DFT results

PBEsol, harmonic, at constant volume predicts that cubic SnRh2Sc (Fm-3m, #225) has an isochoric heat capacity at T = 298 K from harmonic lattice dynamics (DFT-PBEsol) of 94.8 J/(mol K).
PBEsol, harmonic, at constant volume gives Ho2RuGa (P4/mmm) an isochoric heat capacity at T = 298 K from harmonic lattice dynamics (DFT-PBEsol) of 97.2 J/(mol K).
PBEsol, harmonic, at constant volume predicts that cubic Zr3CaAs4 (Pm-3m, #221) (element: Zr) has an isochoric heat capacity at T = 298 K from harmonic lattice dynamics (DFT-PBEsol) of 187.2 J/(mol K).
PBEsol, harmonic, at constant volume gives tetragonal AgTbS2 (P-42_1m, #113) an isochoric heat capacity at T = 298 K from harmonic lattice dynamics (DFT-PBEsol) of 93.6 J/(mol K).
PBEsol, harmonic, at constant volume gives RbCdSb (P-6m2) (element: Rb) an isochoric heat capacity at T = 298 K from harmonic lattice dynamics (DFT-PBEsol) of 73.5 J/(mol K).
PBEsol, harmonic, at constant volume gives LiAlO2 (I41/amd) an isochoric heat capacity at T = 298 K from harmonic lattice dynamics (DFT-PBEsol) of 67.2 J/(mol K). Measurements on LiAlO2 (phase not stated) find a heat capacity of 67.81 J/(mol K) (298 K).
PBEsol, harmonic, at constant volume predicts that half-Heusler PbPdZr has an isochoric heat capacity at T = 298 K from harmonic lattice dynamics (DFT-PBEsol) of 71.7 J/(mol K).
PBEsol, harmonic, at constant volume predicts that monoclinic InPb2LiS4 (C2/m, #12) has an isochoric heat capacity at T = 298 K from harmonic lattice dynamics (DFT-PBEsol) of 189.6 J/(mol K).
PBEsol, harmonic, at constant volume gives tetragonal PdKH2 (P4/mmm, #123) an isochoric heat capacity at T = 298 K from harmonic lattice dynamics (DFT-PBEsol) of 65.6 J/(mol K).
PBEsol, harmonic, at constant volume predicts that monoclinic Bi2AgNaS4 (C2, #5) has an isochoric heat capacity at T = 298 K from harmonic lattice dynamics (DFT-PBEsol) of 191.2 J/(mol K).
PBEsol, harmonic, at constant volume gives tetragonal BiAgOSe (P4/nmm, #129) an isochoric heat capacity at T = 298 K from harmonic lattice dynamics (DFT-PBEsol) of 93.2 J/(mol K).
PBEsol, harmonic, at constant volume gives hexagonal Zr3AsSe3 (P6_3/m, #176) an isochoric heat capacity at T = 298 K from harmonic lattice dynamics (DFT-PBEsol) of 165.2 J/(mol K).
PBEsol, harmonic, at constant volume predicts that rhombohedral AcNaPo2 (R-3m, #166) (element: Na) has an isochoric heat capacity at T = 298 K from harmonic lattice dynamics (DFT-PBEsol) of 98.4 J/(mol K).
PBEsol, harmonic, at constant volume predicts that orthorhombic InS (Pnnm, #58) (element: In) has an isochoric heat capacity at T = 298 K from harmonic lattice dynamics (DFT-PBEsol) of 46.6 J/(mol K). As measured, it has a heat capacity of 11.502 cal/(mol K) (298 K).
PBEsol, harmonic, at constant volume gives WC-type VN (P-6m2, #187) an isochoric heat capacity at T = 298 K from harmonic lattice dynamics (DFT-PBEsol) of 32.2 J/(mol K). Measurements on VN (Fm-3m) find a heat capacity of 9.08 cal/(mol K) (298.15 K, low-temperature calorimetry).
PBEsol, harmonic, at constant volume predicts that cubic InGe7 (P-43m, #215) (element: In) has an isochoric heat capacity at T = 298 K from harmonic lattice dynamics (DFT-PBEsol) of 188.0 J/(mol K).